First-principles data

We ran r2SCAN+U+rVV10 shifted to the HSE06 gap on CsYCoCl6 (space group C2) and found that its onset of direct absorption at 1 per μm is 4.71 eV, its calculated onset above band gap is 0.12 eV, its onset of direct absorption at 10 per μm is 5.84 eV, its direct absorption at 589 nm is 0.00 per μm and its efficiency of an ideal solar cell 0.5 μm thick by direct absorption is 0.0 %.
We ran r2SCAN+rVV10 shifted to the HSE06 gap on V2O5 (space group P1) and found that its onset of direct absorption at 1 per μm is 4.00 eV, its calculated onset above band gap is 0.22 eV, its onset of direct absorption at 10 per μm is 4.09 eV, its direct absorption at 589 nm is 0.00 per μm and its efficiency of an ideal solar cell 0.5 μm thick by direct absorption is 0.0 %.
We ran r2SCAN+U shifted to the HSE06 gap on GaCr2VO6 (space group R3) and found that its onset of direct absorption at 1 per μm is 3.11 eV, its calculated onset above band gap is 0.04 eV, its onset of direct absorption at 10 per μm is 3.96 eV, its direct absorption at 589 nm is 0.00 per μm and its efficiency of an ideal solar cell 0.5 μm thick by direct absorption is 1.5 %.
When triclinic MnVO(PO₄) (space group P-1) is calculated with r2SCAN+U shifted to the HSE06 gap, the onset of direct absorption at 1 per μm is 3.15 eV, the calculated onset above band gap is 0.05 eV, the onset of direct absorption at 10 per μm is 3.97 eV, the direct absorption at 589 nm is 0.00 per μm and the efficiency of an ideal solar cell 0.5 μm thick by direct absorption is 1.7 %.
We ran r2SCAN shifted to the HSE06 gap with spin–orbit coupling on tetragonal K₂AtF (space group P4/nmm) and found that its onset of direct absorption at 1 per μm is 3.75 eV, its calculated onset above band gap is 0.06 eV, its onset of direct absorption at 10 per μm is 4.80 eV, its direct absorption at 589 nm is 0.00 per μm and its efficiency of an ideal solar cell 0.5 μm thick by direct absorption is 0.4 %.
When Rb4V3F10 (space group I4/mmm) is calculated with r2SCAN+U shifted to the HSE06 gap, the onset of direct absorption at 1 per μm is 5.54 eV, the calculated onset above band gap is 1.92 eV, the onset of direct absorption at 10 per μm is 5.81 eV, the direct absorption at 589 nm is 0.00 per μm and the efficiency of an ideal solar cell 0.5 μm thick by direct absorption is 0.0 %.
When monoclinic C₂₄H₁₆N₂ (space group Cm) is calculated with r2SCAN+rVV10 shifted to the HSE06 gap, the onset of direct absorption at 1 per μm is 3.73 eV, the calculated onset above band gap is 0.02 eV, the onset of direct absorption at 10 per μm is 3.74 eV, the direct absorption at 589 nm is 0.00 per μm and the efficiency of an ideal solar cell 0.5 μm thick by direct absorption is 0.5 %.
When monoclinic CaAl₂Br₈ (space group C2/m) is calculated with r2SCAN+rVV10 shifted to the HSE06 gap, the onset of direct absorption at 1 per μm is 5.45 eV, the calculated onset above band gap is 0.22 eV, the onset of direct absorption at 10 per μm is 6.21 eV, the direct absorption at 589 nm is 0.00 per μm and the efficiency of an ideal solar cell 0.5 μm thick by direct absorption is 0.0 %.
When C5H5NIBr (space group P-1) is calculated with r2SCAN+rVV10 shifted to the HSE06 gap, the onset of direct absorption at 1 per μm is 2.98 eV, the calculated onset above band gap is 0.11 eV, the onset of direct absorption at 10 per μm is 3.28 eV, the direct absorption at 589 nm is 0.00 per μm and the efficiency of an ideal solar cell 0.5 μm thick by direct absorption is 4.8 %.
When tetragonal Ga₂AsS₄ (space group P4/nnc) is calculated with r2SCAN shifted to the HSE06 gap, the onset of direct absorption at 1 per μm is 2.96 eV, the calculated onset above band gap is 0.12 eV, the onset of direct absorption at 10 per μm is 3.05 eV, the direct absorption at 589 nm is 0.00 per μm and the efficiency of an ideal solar cell 0.5 μm thick by direct absorption is 4.8 %.
When rhombohedral Ba₃In(BO₃)₃ (space group R-3) is calculated with r2SCAN shifted to the HSE06 gap, the onset of direct absorption at 1 per μm is 6.12 eV, the calculated onset above band gap is 0.65 eV, the onset of direct absorption at 10 per μm is 6.40 eV, the direct absorption at 589 nm is 0.00 per μm and the efficiency of an ideal solar cell 0.5 μm thick by direct absorption is 0.0 %.
We ran r2SCAN+rVV10 shifted to the HSE06 gap on trigonal NaBaLaBr₆ (space group P-31c) and found that its onset of direct absorption at 1 per μm is 5.72 eV, its calculated onset above band gap is 0.10 eV, its onset of direct absorption at 10 per μm is 5.81 eV, its direct absorption at 589 nm is 0.00 per μm and its efficiency of an ideal solar cell 0.5 μm thick by direct absorption is 0.0 %.
When Na3GaH6 (space group Cmc21) is calculated with r2SCAN shifted to the HSE06 gap, the onset of direct absorption at 1 per μm is 4.16 eV, the calculated onset above band gap is 0.64 eV, the onset of direct absorption at 10 per μm is 5.00 eV, the direct absorption at 589 nm is 0.00 per μm and the efficiency of an ideal solar cell 0.5 μm thick by direct absorption is 0.1 %.
When rhombohedral MnSi(BO₃)₂ (space group R-3) is calculated with r2SCAN+U shifted to the HSE06 gap, the onset of direct absorption at 1 per μm is 6.41 eV, the calculated onset above band gap is 0.11 eV, the onset of direct absorption at 10 per μm is 7.82 eV, the direct absorption at 589 nm is 0.00 per μm and the efficiency of an ideal solar cell 0.5 μm thick by direct absorption is 0.0 %.
We ran r2SCAN shifted to the HSE06 gap on monoclinic KAm₂NbO₆ (space group C2/m) and found that its onset of direct absorption at 1 per μm is 3.01 eV, its calculated onset above band gap is 0.05 eV, its onset of direct absorption at 10 per μm is 4.76 eV, its direct absorption at 589 nm is 0.00 per μm and its efficiency of an ideal solar cell 0.5 μm thick by direct absorption is 4.2 %.
We ran r2SCAN shifted to the HSE06 gap on orthorhombic Gd₂(CN₂)NBr (space group Cmmm) and found that its onset of direct absorption at 1 per μm is 3.51 eV, its calculated onset above band gap is 0.75 eV, its onset of direct absorption at 10 per μm is 4.24 eV, its direct absorption at 589 nm is 0.00 per μm and its efficiency of an ideal solar cell 0.5 μm thick by direct absorption is 1.5 %.